| Crystal | Space group | Theory | Result |
|---|---|---|---|
| Pt3La | #221 | r2SCAN | volume of the unit cell (4 atoms) 74.80 Å³ |
| Tm4PdTl | F-43m | r2SCAN | volume of the unit cell 2463 Å³; number of atoms in the cell 96 |
| CdLaKF6 | #174 | r2SCAN | volume of the unit cell (9 atoms) 126.6 Å³; volume per atom 14.07 Å³ |
| SnIn2Ti | #64 | r2SCAN | volume of the unit cell (32 atoms) 817.3 Å³; volume per atom 25.54 Å³ |